First-principles data

Calculations on Ti4Cd4InB6 (P3m1) with r²SCAN yield a heat of formation of -0.67 eV per atom.

With r²SCAN, we obtain for Cu2CoZr3 (Cmmm, #65) a position of the reflectivity dip of 430 nm and a dip reflectance of 41 %.

With r2SCAN+U, we obtain for K2USbO6 (Fm-3m) an E_above_hull of 0.0 meV per atom and a density ρ of 6.25 g/cm^3.

With r2SCAN+rVV10, we obtain for the AuZn(111)/hexagonal boron nitride (0001) interface (remark: this method failed a lab check: work of separation) an ideal work of separation (W_sep) of 0.505 J/m².

Calculations on VRu2Ga (P42/mmc) with r²SCAN yield a mean atomic volume of 13.4 Å³/atom.

With r2SCAN+rVV10 with HSE06 band edges, we obtain for Al replacing Zn (AlZn) in BeZn3Te4 (P-43m, #215) a charge-state transition level (1-/1+) referenced to the VBM of 2.30 eV and a charge-state transition level (1-/1+) under the CBM of 0.48 eV.

With r²SCAN, we obtain for Zr4Sc9KO2 (P-6m2, #187) a heat of formation of -0.64 eV per atom.

With r2SCAN+SOC, we obtain for Ru4CuAl5 (P-6m2) a mean atomic volume of 13.8 Å³/atom.